DFT results

With r2SCAN+rVV10, we obtain for P63/mmc C(0001) on F-43m GaN(110) (remark: this method failed a lab check: work of separation) an interface separation energy of 0.38 J/m^2.
Calculations on RuLiO3 [R-3c] with r2SCAN+SOC (remark: doubtful: a missing or small moment may come from starting with too little spin, or none) yield a DOS within ~0.4 eV of E_F of 0.610 states/eV per atom.
Calculations on Pt8CeLa [P4/mmm] (m/n superlattice, m = 1, n = 1) with optPBE-vdW yield a 589 nm reflectivity of 58.65 %, a k (589 nm) of 3.691, a n at 193 nm of 1.270 and a k (193 nm) of 1.913.
With DFT (r2SCAN), we obtain for Al2GaPd2Ba [Cmcm] a reflectance at 450 nm of 51 %, a reflectance at 550 nm of 56 %, a reflectance at 633 nm of 55 % and a reflectance at 650 nm of 54 %.
Calculations on V7W [R-3m] with DFT (r2SCAN) yield a V 3d partial density of states at the Fermi level per eV per V atom of 1.08 and a W 5d partial density of states at the Fermi level per eV per W atom of 0.49.
Calculations on P21/c La2SiO5(010) on Fm-3m Ir(111) with r2SCAN+rVV10 (remark: an idealized interface; this method failed its lab check) yield an inverse interface capacitance 1/C_i (ions relaxed) of 0.6 m²/F and an interface contribution to EOT (relaxed ions) of 0.2 angstrom.
Calculations on rhombohedral BaSnF6(10-10) on an orthorhombic Rb2PtS2(001) substrate with r2SCAN+rVV10 yield an interface separation energy of 0.340 J/m^2, a shortest interfacial contact distance of 2.81 angstrom and an interfacial dipole shift of 1.87 eV.
Calculations on rhombohedral S [R-3] (+0.75% biaxial strain in the (0001) plane) with HSE06+D3 yield an ε_zz (z normal to the (0001) plane) of -0.588 %.
Calculations on Pt3PdLa3 [Imm2] with DFT (r2SCAN) yield a La 5d partial density of states at the Fermi level per eV per La atom of 0.78, a La 4f partial density of states at the Fermi level per eV per La atom of 0.074, a Pd 4d partial density of states at the Fermi level per eV per Pd atom of 0.20 and a Pt 5d partial density of states at the Fermi level per eV per Pt atom of 0.17.
With DFT (r2SCAN), we obtain for AlV2Sb3 [P-4m2] an interband ε_2 at 3 eV of 23 and an interband ε_2 at 5 eV of 17.
Calculations on C9H13N3OSSn [P2_1] with r2SCAN+rVV10 yield a tin electric field gradient (V_zz) of 48.0 ×10²¹ V/m², a (V_xx − V_yy)/V_zz at the Sn site of 0.04, an oxygen electric field gradient (V_zz) of 19.7 ×10²¹ V/m², a (V_xx − V_yy)/V_zz at the O site of 0.33, a magnitude of C_Q(O) of 12.2 MHz and a highest pure quadrupole resonance frequency of oxygen of 3.59 MHz.
With HSE06 with spin–orbit coupling, we obtain for the interface of InP with InAlAs (81.25% In) on InP(001) a conduction band offset (In0.8125Al0.1875As relative to InP) of -0.204 eV, a valence band offset (InP relative to In0.8125Al0.1875As) of -0.429 eV, a calculated band gap E_g of InP of 1.384 eV and a calculated band gap E_g of In0.8125Al0.1875As of 0.751 eV.
Calculations on SmAsO4 [I41/a] (ion: H, by: interstitial, directions: 3) with a search for hops corrected in HSE06 (with a learned potential, which alone relaxed some or all structures) yield a HSE06 3D percolation barrier for interstitial H migration of 0.464 eV.
With DFT (r2SCAN), we obtain for CuCaN [Cmcm] a Cu–N nearest-neighbor distance of 1.88 angstrom and a Ca–N nearest-neighbor distance of 2.41 angstrom.
With DFT (r2SCAN), we obtain for V4Sr4O11 [C2] a frequency of the softest optical mode at the Brillouin-zone center of 62 cm⁻¹.
Calculations on PdCs3H5 [P4/mbm] with DFT (r2SCAN) yield a mean atomic volume of 23.2 A^3/atom.
Calculations on Ga2Ba [I4_1/amd] with PET-MAD-S 1.6 (machine-learned potential) yield a lowest Γ-point phonon frequency excluding acoustic modes (imaginary reported as negative) of 68.39 cm⁻¹.
Calculations on Cu3NiMnGd [Amm2] with DFT (r2SCAN) yield a calculated band gap of 0.00 eV.
With DFT (r2SCAN), we obtain for the (1 1 0) facet of MgYb2S4 [Fd-3m] (terminated by half a plane of YbS2, with YbMgS2 beneath, from the bulk band edges) a VBM depth below vacuum of 5.26 eV.
Calculations on Sn3Fe13 [Pm-3m] with PBEsol+DMFT yield a largest lasting magnetic moment of any d shell in the paramagnetic regime of 2.469 μB and an instantaneous d-shell moment (maximum over sites) of 2.673 μB.
With r2SCAN with spin–orbit coupling, we obtain for ordered CdGeAs0.5P1.5 [C2] (remark: The undoped crystal's own electrons and holes change the coefficient by 10 μV/K or more up to 10¹⁸ per cm³ at 900 K, and the second set's often at heavier doping and lower temperature too. Those values hang on the gap, and on giving electrons and holes the same relaxation time. r2SCAN usually makes a gap too narrow. HSE06 gives these bands a gap of 1.34 eV) an intrinsic S at 600 K of -485 μV K⁻¹ and an intrinsic S at 900 K of -327 μV K⁻¹.
Calculations on In2La6O [Fm-3m] with DFT (r2SCAN) yield a net magnetic moment μ of 0.00 Bohr magnetons per atom.
Calculations on Ti2S [Pnnm] with DFT (PBEsol) yield a superconducting gap Δ of 0.021 meV, a λ_L of 100 nm, a coherence length of 1400 nm, a renormalized Sommerfeld coefficient γ_0(1 + λ_ep) of 6.2 mJ/(K² mol of formula units), a total DOS at the Fermi level (both spins) of 0.65 per eV per atom and an intraband plasma frequency Ω_p of 2.2 eV.
Calculations on ordered K0.5Li0.5NbO3 [R3] with HSE06+BSE yield a binding energy of the first direct exciton of 1.414 eV, a lowest bright exciton energy of 4.250 eV and an index of refraction at 589 nm (excitons included) of 2.046.
With DFT-LDA, we obtain for Nb2TiC2 [Immm] a DOS within ~0.2 eV of E_F of 0.486 states/eV per atom.
With DFT (r2SCAN), we obtain for PdPtCoSi3 [P4mm] (pressurized to 20 GPa) a DOS within ~0.2 eV of E_F of 0.415 states/eV per atom.
With DFT (r2SCAN), we obtain for IrRhMnW [Pmmm] a manganese electric field gradient (V_zz) of 1.58 ×10²¹ V/m², a magnitude of C_Q(Mn) of 12.6 MHz and a highest pure quadrupole resonance frequency of manganese of 3.78 MHz.
With r2SCAN+rVV10, we obtain for Sn2CuAgTe4 [Fmm2] a ħω_p of 2.75 eV, an rms band velocity at the Fermi level of 6.65 ×10⁵ m/s, a product of electrical resistivity ρ and carrier mean free path λ of 49.8 ×10⁻¹⁶ Ω m², a lowest plasma frequency ω_p of 1.29 eV, a plasma frequency along the direction where it is highest of 4.38 eV and a resistivity scaling figure of merit ρλ for the best axis of 23.2 ×10⁻¹⁶ Ω m².
Calculations on PdCuCs2O4 [Amm2] with r2SCAN+U yield a copper electric field gradient (V_zz) of -8.54 ×10²¹ V/m², a (V_xx − V_yy)/V_zz at the Cu site of 0.18, a magnitude of C_Q(Cu) of 45.4 MHz and a highest pure quadrupole resonance frequency of copper of 22.8 MHz.
Calculations on V4SiC2As [P-6m2] with DFT (r2SCAN) yield a V–C nearest-neighbor distance of 2.05 angstrom, a V–As nearest-neighbor distance of 2.52 angstrom and a V–Si nearest-neighbor distance of 2.53 angstrom.
With DFT (r2SCAN), we obtain for RhKSe2 [R3m] a calculated E_g^dir of 1.217 eV.
Calculations on Sn2Au5Ag [I4/mmm] with DFT (PBEsol) (remark: without LO-TO splitting) yield a highest phonon wavenumber at q = 0 (without LO–TO splitting) of 143 cm⁻¹.